Calculated properties

Li2Pb2O5 [P2_1/m] / GGA-PBE / volume of the conventional unit cell 250.6 Å³ / number of formula units Z 2 / volume per atom 13.92 Å³
Sr2BiSbO2Te3 [Cm] / GGA-PBEsol / volume of the conventional unit cell 485.3 Å³ / number of formula units Z 2
MgNb2N4 [Cmcm] / r²SCAN / volume of the conventional unit cell 312.2 Å³ / number of formula units Z 4
Hf3NbO8 [Cmmm] / MACE-MPA-0 (machine-learned potential) / volume of the conventional unit cell (Z = 2) 259.5 Å³
Pb2HfSnO6 [P4/mmm] / r²SCAN / volume of the conventional unit cell (10 atoms) 137.8 Å³
BaCaAuAg [F-43m] / PET-OMat-S (machine-learned potential) / volume of the conventional unit cell 476.6 Å³ / number of formula units Z 4 / volume per atom 29.79 Å³
SrMgAlSi3 [P3m1] / PET-MAD-S 1.6 (machine-learned potential) / volume of the conventional unit cell (Z = 1) 121.0 Å³
Ti3InN [C2/m] / r²SCAN / volume of the conventional unit cell (Z = 4) 300.1 Å³ / volume per atom 15.01 Å³
Sn2TeSe5S [Cm] / DFT-LDA / volume of the conventional unit cell (18 atoms) 447.1 Å³ / volume per atom 24.84 Å³
Mg4LaY [F-43m] / WC / volume of the conventional unit cell (Z = 4) 630.2 Å³
HgW2AsS3 [P-6m2] / HSE / volume of the conventional unit cell 393.0 Å³ / number of atoms in the cell 14 / volume per atom 28.07 Å³
rock-salt SiC [Fm-3m] / PET-OMat-S (machine-learned potential) / volume of the conventional unit cell 66.90 Å³ / number of atoms in the cell 8
Na2Ni3P2Cl2 [C2/c] / PET-OMat-S (machine-learned potential) / volume of the conventional unit cell 661.1 Å³ / number of atoms in the cell 36
AgBi3O6 [P2/m] / HSE / volume of the conventional unit cell (10 atoms) 153.6 Å³ / volume per atom 15.36 Å³
LiLaIn2Cl6 [C2/m] / r²SCAN+rVV10 / volume of the conventional unit cell 555.6 Å³ / number of formula units Z 2
chalcopyrite copper aluminium disulphide / r²SCAN+rVV10 / volume of the conventional unit cell 290.9 Å³ / number of formula units Z 4
NiC6I2 [R-3m] / r²SCAN+rVV10 / volume of the conventional unit cell (hexagonal axes, 27 atoms) 467.1 Å³
Zr4GaAl [P4/mcc] / r²SCAN / volume of the conventional unit cell 248.3 Å³ / number of formula units Z 2
Mg2PdBi [P4/mmm] / r²SCAN / volume of the conventional unit cell (4 atoms) 84.32 Å³
ZnHgSTe [Pmm2] / PET-OMat-S+D3(BJ) (machine-learned potential) / volume of the conventional unit cell 107.3 Å³ / number of formula units Z 1
CuGaS2 (copper thiogallate) [P3m1] / GGA-PBE / volume of the conventional unit cell (Z = 1) 77.97 Å³
CrTiHfN3 [I4mm] / BLYP / volume of the conventional unit cell (Z = 2) 128.9 Å³
Au6InSn [P4/mmm] / GGA-PBEsol / volume of the conventional unit cell (Z = 1) 145.1 Å³
Cs2ZnO2 [Ibam] / GGA-PBEsol / volume of the conventional unit cell (20 atoms) 438.3 Å³
CsLi2SbBr6 [R-3] / DFT-LDA / volume of the conventional unit cell (hexagonal axes) 991.2 Å³ / number of atoms in the cell 30
Sn3GeC2 [I-4m2] / HSE / volume of the conventional unit cell (12 atoms) 234.5 Å³
ZrRuF8 [C2/m] / r²SCAN+rVV10 / volume of the conventional unit cell (40 atoms) 521.2 Å³ / volume per atom 13.03 Å³
NbAu3 [P4/mmm] / r²SCAN / volume of the conventional unit cell (4 atoms) 69.88 Å³ / volume per atom 17.47 Å³
TlUBr5 [C2/c] / r²SCAN+U / volume of the conventional unit cell (Z = 4) 1108 Å³
TlLa5S8 [I-4] / r²SCAN / volume of the conventional unit cell 690.5 Å³ / number of atoms in the cell 28 / volume per atom 24.66 Å³
GaIn2BP4 [Pm] / PET-OMat-S+D3(BJ) (machine-learned potential) / volume of the conventional unit cell 162.1 Å³ / number of formula units Z 1 / volume per atom 20.26 Å³
HgSb4S8 [C2/c] / MS2 / volume of the conventional unit cell (Z = 8) 2543 Å³ / volume per atom 24.45 Å³